Computed values

formula  symmetry  case  functional  highest power factor normalised by the relaxation time at 300 K [×10¹⁰ W/(m K² s)]  highest power factor normalised by the relaxation time at 600 K [×10¹⁰ W/(m K² s)]  highest power factor normalised by the relaxation time at 900 K [×10¹⁰ W/(m K² s)]
MoLuO₄Cl  P1̄, no. 2  holes in the valence band  r2SCAN+SOC  22  29  31